DFT results

formula, symmetry, system, functional, remark, result
RuBi4I2, I4/m, free holes, r2SCAN+SOC, "The undoped crystal's own electrons and holes change the coefficient by 10 μV/K or more up to 10¹⁹ per cm³ at 600 K and up to 10²⁰ at 900 K, and the second set's often at heavier doping and lower temperature too. Those values, of which some even have their sign reversed, hang on the gap, and on giving electrons and holes the same relaxation time. r2SCAN usually makes a gap too narrow. HSE06 gives these bands a gap of 0.83 eV", S at carrier concentration 1e+18 cm⁻³ and T = 300 K 698 μV K⁻¹; S at carrier concentration 1e+19 cm⁻³ and T = 300 K 499 μV K⁻¹; S at carrier concentration 1e+20 cm⁻³ and T = 300 K 301 μV K⁻¹; S at carrier concentration 1e+21 cm⁻³ and T = 300 K 102 μV K⁻¹
Bi3AsS3, P21/m, conduction electrons, HSE06+SOC, -, S at carrier concentration 1e+18 cm⁻³ and T = 300 K -54 μV K⁻¹; S at carrier concentration 1e+19 cm⁻³ and T = 300 K -97 μV K⁻¹; S at carrier concentration 1e+20 cm⁻³ and T = 300 K -47 μV K⁻¹
CaGa2TeO6, C2/c, holes, HSE06+SOC, -, S at carrier concentration 1e+18 cm⁻³ and T = 300 K 745 μV K⁻¹; S at carrier concentration 1e+19 cm⁻³ and T = 300 K 547 μV K⁻¹; S at carrier concentration 1e+20 cm⁻³ and T = 300 K 349 μV K⁻¹; S at carrier concentration 1e+21 cm⁻³ and T = 300 K 159 μV K⁻¹
Sr2Ge3O8, C2/m, free holes, r2SCAN+SOC, -, S at carrier concentration 1e+18 cm⁻³ and T = 300 K 760 μV K⁻¹; S at carrier concentration 1e+19 cm⁻³ and T = 300 K 562 μV K⁻¹; S at carrier concentration 1e+20 cm⁻³ and T = 300 K 365 μV K⁻¹; S at carrier concentration 1e+21 cm⁻³ and T = 300 K 173 μV K⁻¹
lithium tetraborate, I41cd, free holes, HSE06+SOC, "The holes are so heavy that they may hop rather than move in bands, which the calculation assumes", S at carrier concentration 1e+18 cm⁻³ and T = 300 K 766 μV K⁻¹; S at carrier concentration 1e+19 cm⁻³ and T = 300 K 568 μV K⁻¹; S at carrier concentration 1e+20 cm⁻³ and T = 300 K 370 μV K⁻¹; S at carrier concentration 1e+21 cm⁻³ and T = 300 K 171 μV K⁻¹
Ba2Ti4O9F2, C2/m, conduction electrons, r2SCAN+SOC, -, S at carrier concentration 1e+18 cm⁻³ and T = 300 K -688 μV K⁻¹; S at carrier concentration 1e+19 cm⁻³ and T = 300 K -490 μV K⁻¹; S at carrier concentration 1e+20 cm⁻³ and T = 300 K -291 μV K⁻¹; S at carrier concentration 1e+21 cm⁻³ and T = 300 K -92 μV K⁻¹
Ag2HgGeO4, Fmm2, free holes, r2SCAN+SOC, "The undoped crystal's own electrons and holes change the coefficient by 10 μV/K or more up to 10²¹ per cm³ at 300 K, up to 10²¹ at 600 K and up to 10²¹ at 900 K, and the second set's often at heavier doping and lower temperature too. Those values, of which some even have their sign reversed, hang on the overlap, and on giving electrons and holes the same relaxation time. r2SCAN can close a real gap. HSE06 gives these bands a gap of 0.81 eV", S at carrier concentration 1e+18 cm⁻³ and T = 300 K -19 μV K⁻¹; S at carrier concentration 1e+19 cm⁻³ and T = 300 K -16 μV K⁻¹; S at carrier concentration 1e+20 cm⁻³ and T = 300 K 18 μV K⁻¹; S at carrier concentration 1e+21 cm⁻³ and T = 300 K 87 μV K⁻¹
1T-titanium disulfide, -, free holes, r2SCAN+SOC, "The undoped crystal's own electrons and holes change the coefficient by 10 μV/K or more up to 10¹⁹ per cm³ at 300 K, up to 10²⁰ at 600 K and up to 10²⁰ at 900 K, and the second set's often at heavier doping and lower temperature too. Those values hang on the gap, and on giving electrons and holes the same relaxation time. r2SCAN usually makes a gap too narrow. HSE06 gives these bands a gap of 0.57 eV", S at carrier concentration 1e+18 cm⁻³ and T = 300 K 132 μV K⁻¹; S at carrier concentration 1e+19 cm⁻³ and T = 300 K 211 μV K⁻¹; S at carrier concentration 1e+20 cm⁻³ and T = 300 K 125 μV K⁻¹; S at carrier concentration 1e+21 cm⁻³ and T = 300 K 43 μV K⁻¹
Rb6OBr4, R-3c, free holes, r2SCAN+SOC, "The holes are so heavy that they may hop rather than move in bands, which the calculation assumes", S at carrier concentration 1e+18 cm⁻³ and T = 300 K 786 μV K⁻¹; S at carrier concentration 1e+19 cm⁻³ and T = 300 K 588 μV K⁻¹; S at carrier concentration 1e+20 cm⁻³ and T = 300 K 389 μV K⁻¹; S at carrier concentration 1e+21 cm⁻³ and T = 300 K 190 μV K⁻¹
HgCd2Te3, Cc, electrons, HSE06+SOC, -, S at carrier concentration 1e+18 cm⁻³ and T = 300 K -159 μV K⁻¹; S at carrier concentration 1e+19 cm⁻³ and T = 300 K -50 μV K⁻¹
Ca6ZrS8, Fm-3m, conduction electrons, HSE06+SOC, -, S at carrier concentration 1e+18 cm⁻³ and T = 300 K -556 μV K⁻¹; S at carrier concentration 1e+19 cm⁻³ and T = 300 K -360 μV K⁻¹; S at carrier concentration 1e+20 cm⁻³ and T = 300 K -178 μV K⁻¹; S at carrier concentration 1e+21 cm⁻³ and T = 300 K -55 μV K⁻¹
Sr3InP3, Pnma, free holes, HSE06+SOC, -, S at carrier concentration 1e+18 cm⁻³ and T = 300 K 454 μV K⁻¹; S at carrier concentration 1e+19 cm⁻³ and T = 300 K 264 μV K⁻¹; S at carrier concentration 1e+20 cm⁻³ and T = 300 K 115 μV K⁻¹; S at carrier concentration 1e+21 cm⁻³ and T = 300 K 37 μV K⁻¹
BaCdGe, P63/mmc, electrons, HSE06+SOC, -, S at carrier concentration 1e+18 cm⁻³ and T = 300 K -11 μV K⁻¹; S at carrier concentration 1e+19 cm⁻³ and T = 300 K -15 μV K⁻¹; S at carrier concentration 1e+20 cm⁻³ and T = 300 K -41 μV K⁻¹; S at carrier concentration 1e+21 cm⁻³ and T = 300 K -45 μV K⁻¹
C12H10Br4Hg2N4, P-1, conduction electrons, HSE06+SOC, -, S at carrier concentration 1e+18 cm⁻³ and T = 300 K -675 μV K⁻¹; S at carrier concentration 1e+19 cm⁻³ and T = 300 K -477 μV K⁻¹; S at carrier concentration 1e+20 cm⁻³ and T = 300 K -281 μV K⁻¹; S at carrier concentration 1e+21 cm⁻³ and T = 300 K -95 μV K⁻¹
tetragonal yttrium oxyfluoride, P4/nmm, conduction electrons, r2SCAN+SOC, -, S at carrier concentration 1e+18 cm⁻³ and T = 300 K -547 μV K⁻¹; S at carrier concentration 1e+19 cm⁻³ and T = 300 K -358 μV K⁻¹; S at carrier concentration 1e+20 cm⁻³ and T = 300 K -206 μV K⁻¹; S at carrier concentration 1e+21 cm⁻³ and T = 300 K -102 μV K⁻¹
CsGeTaS5, P-1, free holes, HSE06+SOC, -, S at carrier concentration 1e+18 cm⁻³ and T = 300 K 606 μV K⁻¹; S at carrier concentration 1e+19 cm⁻³ and T = 300 K 408 μV K⁻¹; S at carrier concentration 1e+20 cm⁻³ and T = 300 K 217 μV K⁻¹; S at carrier concentration 1e+21 cm⁻³ and T = 300 K 70 μV K⁻¹
SnSiSe4, P-42c, holes, HSE06+SOC, -, S at carrier concentration 1e+18 cm⁻³ and T = 300 K 663 μV K⁻¹; S at carrier concentration 1e+19 cm⁻³ and T = 300 K 465 μV K⁻¹; S at carrier concentration 1e+20 cm⁻³ and T = 300 K 274 μV K⁻¹; S at carrier concentration 1e+21 cm⁻³ and T = 300 K 112 μV K⁻¹
Sr7Hf(BO3)6, R-3, free holes, HSE06+SOC, "The holes are so heavy that they may hop rather than move in bands, which the calculation assumes", S at carrier concentration 1e+18 cm⁻³ and T = 300 K 764 μV K⁻¹; S at carrier concentration 1e+19 cm⁻³ and T = 300 K 565 μV K⁻¹; S at carrier concentration 1e+20 cm⁻³ and T = 300 K 366 μV K⁻¹; S at carrier concentration 1e+21 cm⁻³ and T = 300 K 162 μV K⁻¹
monoclinic CoSb2, P21/c, holes, r2SCAN+SOC, "The undoped crystal's own electrons and holes change the coefficient by 10 μV/K or more up to 10²⁰ per cm³ at 300 K, up to 10²⁰ at 600 K and up to 10²¹ at 900 K, and the second set's often at heavier doping and lower temperature too. Those values, of which some even have their sign reversed, hang on the overlap, and on giving electrons and holes the same relaxation time. HSE06 gives these bands no gap", S at carrier concentration 1e+18 cm⁻³ and T = 300 K 2 μV K⁻¹; S at carrier concentration 1e+19 cm⁻³ and T = 300 K 5 μV K⁻¹; S at carrier concentration 1e+20 cm⁻³ and T = 300 K 32 μV K⁻¹; S at carrier concentration 1e+21 cm⁻³ and T = 300 K 24 μV K⁻¹
MgBeSi2P4, I-4, holes, r2SCAN+SOC, -, S at carrier concentration 1e+18 cm⁻³ and T = 300 K 597 μV K⁻¹; S at carrier concentration 1e+19 cm⁻³ and T = 300 K 401 μV K⁻¹; S at carrier concentration 1e+20 cm⁻³ and T = 300 K 218 μV K⁻¹; S at carrier concentration 1e+21 cm⁻³ and T = 300 K 81 μV K⁻¹
La2ZnO4, Pnma, holes, r2SCAN+SOC, -, S at carrier concentration 1e+18 cm⁻³ and T = 300 K 695 μV K⁻¹; S at carrier concentration 1e+19 cm⁻³ and T = 300 K 497 μV K⁻¹; S at carrier concentration 1e+20 cm⁻³ and T = 300 K 302 μV K⁻¹; S at carrier concentration 1e+21 cm⁻³ and T = 300 K 130 μV K⁻¹
příbramite (copper antimony diselenide), -, conduction electrons, r2SCAN+SOC, "The undoped crystal's own electrons and holes change the coefficient by 10 μV/K or more up to 10¹⁸ per cm³ at 600 K and up to 10¹⁹ at 900 K, and the second set's often at heavier doping and lower temperature too. Those values hang on the gap, and on giving electrons and holes the same relaxation time. r2SCAN usually makes a gap too narrow", S at carrier concentration 1e+18 cm⁻³ and T = 300 K -582 μV K⁻¹; S at carrier concentration 1e+19 cm⁻³ and T = 300 K -386 μV K⁻¹; S at carrier concentration 1e+20 cm⁻³ and T = 300 K -204 μV K⁻¹; S at carrier concentration 1e+21 cm⁻³ and T = 300 K -70 μV K⁻¹
Ca5Ga6O14, Cmc21, electrons, HSE06+SOC, -, S at carrier concentration 1e+18 cm⁻³ and T = 300 K -374 μV K⁻¹; S at carrier concentration 1e+19 cm⁻³ and T = 300 K -186 μV K⁻¹; S at carrier concentration 1e+20 cm⁻³ and T = 300 K -55 μV K⁻¹
LaBi5O9, Cm, free holes, HSE06+SOC, -, S at carrier concentration 1e+18 cm⁻³ and T = 300 K 699 μV K⁻¹; S at carrier concentration 1e+19 cm⁻³ and T = 300 K 501 μV K⁻¹; S at carrier concentration 1e+20 cm⁻³ and T = 300 K 300 μV K⁻¹; S at carrier concentration 1e+21 cm⁻³ and T = 300 K 86 μV K⁻¹